Calculated properties

| compound | symmetry | functional | result |
|---|---|---|---|
| La24V7BO48 | Pm | r2SCAN+U | conventional cell volume (Z = 1) 1268 Å³ |
| CsCl-type YAl | - | vdW-DF-cx | conventional cell volume (Z = 1) 45.66 Å³; volume per atom 22.83 Å³ |
| Ti3MoCo2Si2Ge | Ima2 | MACE-MPA-0 (machine-learned potential) | conventional cell volume 499.7 Å³; number of formula units Z 4 |
| Cd3PI3 | Pm | LDA | conventional cell volume (7 atoms) 232.3 Å³ |
| Nb9MoO25 | C2 | r2SCAN+U | conventional cell volume (Z = 2) 965.3 Å³ |
| LuCrB4 | Cmmm | r²SCAN | conventional cell volume 225.8 Å³; number of atoms in the cell 24 |
| Nb4Ge3C | P-43m | GGA-PBEsol | conventional cell volume 166.6 Å³; number of atoms in the cell 8 |
| BaPr2S4 | P2/m | r²SCAN | conventional cell volume (7 atoms) 224.3 Å³ |
| Cs3CdTe3 | P-1 | r2SCAN+rVV10 | conventional cell volume 607.5 Å³; number of atoms in the cell 14 |
| C54 TiSi2 | - | GGA-PBEsol | conventional cell volume (24 atoms) 331.0 Å³; volume per atom 13.79 Å³ |
| BaRa2Ga3Si3H3 | R3 | PET-MAD-S 1.6 (machine-learned potential) | conventional cell volume (hexagonal axes, 36 atoms) 798.4 Å³ |
| Bi3Sb5 | R3m | MACE-MPA-0+D3(BJ) (machine-learned potential) | conventional cell volume (hexagonal axes, Z = 3) 764.2 Å³; volume per atom 31.84 Å³ |
| SbGaCl6 | R-3 | GGA-PBEsol | conventional cell volume (hexagonal axes, 24 atoms) 574.6 Å³; volume per atom 23.94 Å³ |
| ZnCu4NiSe8 | R3m | PET-OMat-S (machine-learned potential) | conventional cell volume (hexagonal axes, Z = 3) 822.5 Å³ |
| TiWN2 | Imm2 | GGA-PBE | conventional cell volume 79.37 Å³; number of formula units Z 2 |
| Ni6Zn2C | P4/mmm | r²SCAN | conventional cell volume (Z = 1) 95.49 Å³ |